Calculated properties

## GeO₂ in P3̄m1, No. 164
r²SCAN results
net moment: 0.00 μB per formula unit

## Li₃NpS₄ in Pmmm, No. 47
mTASK results
remark: another spin order may be lower
net moment: 2.00 μB per formula unit

## Ti₂CrOs₃ in P3̄m1, No. 164
r²SCAN results
net moment: 0.00 μB per formula unit

## NbCo2Pt in P4/mmm
r²SCAN results
net moment: 0.94 μB per formula unit

## alpha-ZrNI in Pmmn
r2SCAN+rVV10 results
net moment: 0.00 μB per formula unit

## Cs2Ni3Se4 in Fmmm
r²SCAN results
net moment: 0.00 μB per formula unit

## LiFeCrF₆ in P4₂nm, No. 102
r2SCAN+U results
remark: the magnetic order is undecided
net moment: 1.00 μB per formula unit

## CaMg₁₄FeO₁₆ in Pmmm, No. 47
r2SCAN+U results
net moment: 0.00 μB per formula unit

## cubic Laves phase LaAl₂ in Fd3̄m, No. 227
r²SCAN results
net moment: 0.00 μB per formula unit

## Ta2WCr in P4/mmm
r²SCAN results
net moment: 0.00 μB per formula unit

## GdPdPb in P6̄2m, No. 189
r²SCAN results
remark: the magnetic order is undecided
net moment: 0.00 μB per formula unit

## PbSbO2I in Cmcm
HSE06+D3 results
net moment: 0.00 μB per formula unit

## Cr₂VTe₄ in C2/m, No. 12
r2SCAN+rVV10 results
net moment: 9.00 μB per formula unit

## FeAl₆Sn₂ in P6̄2m, No. 189
r²SCAN results
net moment: 0.00 μB per formula unit

## PbLa₂Br₂ in P3̄m1, No. 164
HSEsol results
net moment: 0.00 μB per formula unit

## FeCo₂GaC in P4/mmm, No. 123
r2SCAN+rVV10 results
remark: another spin order may be lower
net moment: 3.96 μB per formula unit